Calculated properties

| Crystal | Symmetry | Method | Remark | Energy of mixing from Co4N and Zn4N in the Pm-3m structure [meV/atom] |
|---|---|---|---|---|
| Zn2Co2N | P4/mmm | r2SCAN+rVV10 | doubtful: the cell and its end members may not have kept one structure | -72.46 |